DFT results

## Br4ITl3 (space group Pmmn)
r2SCAN+rVV10 results
unit-cell volume: 669.1 Å³
number of atoms in the cell: 16

## Ag3Cd (space group Pm-3m)
r²SCAN results
unit-cell volume (Z = 1): 71.83 Å³

## SrCaCrReO6 (space group F-43m)
PET-OMat-S (machine-learned potential) results
unit-cell volume: 486.3 Å³
number of formula units Z: 4
volume per atom: 12.16 Å³

## MoP3TaV (space group P-6)
PET-OMAD-S (machine-learned potential) results
unit-cell volume (6 atoms): 84.81 Å³
volume per atom: 14.14 Å³

## Cl8KNp2 (space group P-1)
r2SCAN+rVV10 results
unit-cell volume (Z = 1): 277.5 Å³
volume per atom: 25.23 Å³

## As2Ga3Sb (space group P2/m)
MACE-MPA-0 (machine-learned potential) results
unit-cell volume: 247.4 Å³
number of atoms in the cell: 12
volume per atom: 20.62 Å³

## ScPd5Zn4 (space group P4/mmm)
PET-OMAD-S (machine-learned potential) results
unit-cell volume: 144.3 Å³
number of atoms in the cell: 10

## B2NP (space group P3m1)
PET-OMAD-S (machine-learned potential) results
unit-cell volume (Z = 1): 34.71 Å³
volume per atom: 8.677 Å³

## Cu3Ir (space group Pm-3m)
PET-OMat-S (machine-learned potential) results
unit-cell volume (4 atoms): 50.30 Å³

## Cu6S7SeSnW (space group R3m)
PET-MAD-S 1.6 (machine-learned potential) results
unit-cell volume (hexagonal axes, Z = 3): 969.7 Å³
volume per atom: 20.20 Å³

## Cu2GeSe4Zn (space group Fmm2)
PET-OMat-S (machine-learned potential) results
unit-cell volume (Z = 4): 721.4 Å³

## AuCl3 (space group P21/c)
LDA results
unit-cell volume (16 atoms): 380.5 Å³

## CsCuSe4Sm2 (space group Cmcm)
r²SCAN results
unit-cell volume: 909.4 Å³
number of atoms in the cell: 32

## A15 Cr3Si
SevenNet-0 (machine-learned potential) results
unit-cell volume: 92.21 Å³
number of formula units Z: 2

## InO4ScZn (space group R3m)
GGA-PBEsol results
unit-cell volume (hexagonal axes, 21 atoms): 263.3 Å³
volume per atom: 12.54 Å³

## C2NTaZr2 (space group P3m1)
LDA results
unit-cell volume (Z = 1): 70.18 Å³

## GaGe3Hf2 (space group Amm2)
r²SCAN results
unit-cell volume (12 atoms): 211.6 Å³
volume per atom: 17.63 Å³

## NdZn11 (space group I4_1/amd)
r²SCAN results
unit-cell volume: 744.0 Å³
number of formula units Z: 4

## Fe2NiPt (space group Cmmm)
GGA-PBEsol results
unit-cell volume: 97.69 Å³
number of formula units Z: 2
volume per atom: 12.21 Å³

## AlTc2 (space group I4/mmm)
GGA-PBEsol results
unit-cell volume: 82.49 Å³
number of atoms in the cell: 6

## MoS6Se2Ti3 (space group C2/m)
GGA-PBEsol results
unit-cell volume (Z = 2): 445.9 Å³
volume per atom: 18.58 Å³

## PRu2Si (space group P4/mmm)
GGA-PBEsol results
unit-cell volume (4 atoms): 49.61 Å³

## Hf3InN4 (space group Pm-3m)
r²SCAN results
unit-cell volume (8 atoms): 96.08 Å³
volume per atom: 12.01 Å³

## O7S2Zn (space group C2)
r²SCAN results
unit-cell volume (Z = 2): 240.4 Å³